DFT results

Y2ScGe2 in No. 127 by r2SCAN => cell volume (Z = 2) 229.3 Å³, volume per atom 22.93 Å³
TaMoRu3Co3 in No. 99 by rSCAN => cell volume 103.3 Å³, number of formula units Z 1, volume per atom 12.92 Å³
AuIn2 in Fm-3m by PBEsol => cell volume (Z = 4) 278.9 Å³
Si2SeS3 in No. 164 by LDA => cell volume 220.5 Å³, number of formula units Z 2, volume per atom 18.38 Å³
Y6Zn4GaSn in No. 12 by PBEsol => cell volume (24 atoms) 540.3 Å³
Au2BrF in No. 109 by SevenNet-0+D3(BJ) (machine-learned potential) (remark: doubtful: it relaxed to a cell whose proportions differ from the given one's by over 8%) => cell volume (16 atoms) 315.0 Å³
MgPbCdCuTe4 in No. 10 by MACE-MPA-0 (machine-learned potential) => cell volume 235.8 Å³, number of atoms in the cell 8
UNiGa5 in No. 123 by PBEsol (remark: not the ground state) => cell volume (Z = 1) 116.8 Å³
Sr2HfTiO6 in No. 38 by LDA => cell volume 252.2 Å³, number of atoms in the cell 20
PdAuNiSn2 in No. 156 by MACE-MPA-0 (machine-learned potential) => cell volume (10 atoms) 187.1 Å³
Ti3SnO8 in No. 3 by GFN1-xTB (tight binding) => cell volume (12 atoms) 108.3 Å³
CNH6F in No. 160 by PBEsol+D3 => cell volume (hexagonal axes, Z = 3) 214.4 Å³, volume per atom 7.939 Å³
Ti3Se2Te4 in No. 164 by r2SCAN+D3(BJ) => cell volume (Z = 1) 226.2 Å³
Sc3Cu2Ga in No. 164 by r2SCAN => cell volume 211.0 Å³, number of formula units Z 2, volume per atom 17.58 Å³
La4PdO8 in No. 65 by CHGNet 0.3.0+D3(BJ) (machine-learned potential) => cell volume 364.8 Å³, number of atoms in the cell 26
In5AsP4 in R3m by r2SCAN+rVV10 => cell volume (hexagonal axes) 779.7 Å³, number of atoms in the cell 30, volume per atom 25.99 Å³
SrZnIn2Sn in I4mm by PET-OMat-S (machine-learned potential) => cell volume (Z = 2) 276.1 Å³
Ga2AlAs3 in No. 156 by GFN1-xTB (tight binding) => cell volume 139.3 Å³, number of formula units Z 1
Na2MgTiS4 in No. 121 by r2SCAN => cell volume 336.5 Å³, number of formula units Z 2
LiNbCl6 in R-3 by SevenNet-l3i5 (machine-learned potential) => cell volume (hexagonal axes, Z = 3) 623.2 Å³
Ba4Zn in No. 87 by PBEsol => cell volume 461.7 Å³, number of formula units Z 2
Ba2FeRuO6 in No. 225 by r2SCAN => cell volume (40 atoms) 518.4 Å³
Ba2N in No. 166 by optB88-vdW => cell volume (hexagonal axes, Z = 3) 299.1 Å³
In3GaAs4 in No. 166 by r2SCAN => cell volume (hexagonal axes) 527.7 Å³, number of formula units Z 3